First-principles data

| formula | space group | theory | position of the strongest Raman peak [cm⁻¹] | percentage share of the strongest Raman line in the spectrum's area | scattering efficiency per unit path length and solid angle of the strongest Raman peak [×10⁻⁹ per cm per sr] | Raman scattering efficiency dS/dΩ summed over all modes [×10⁻⁹ per cm per sr] | average electronic permittivity ε_el |
|---|---|---|---|---|---|---|---|
| AlBeClNa4O12Si4 | I-4 | r2SCAN meta-GGA | 464 | 19 | 7.6 | 40 | 2.25 |